r²SCAN run on ordered Hf0.75Ti0.25O2 (I-42m, no. 121) (remark: without LO-TO splitting) finished: highest-frequency Γ mode without LO–TO splitting = 755 1/cm
WC run on RbKLiBi (P21/m, no. 11) finished: conduction-band effective mass = 0.10 m_0
HSE06+D3 run on ordered Hf0.8Ti0.2S0.2Se1.8 (Cm, no. 8) finished: cell volume per atom = 24.6 Å3/atom
GGA-PBEsol run on Fe2NiGa (I4/mmm, no. 139), (100) face, 6.9 Å film finished: mean distance to the closest neighbouring atom = 2.419 Å, extent of the slab's atomic coordinates along the surface normal = 5.319 Å, shortest nearest-neighbor distance = 2.394 Å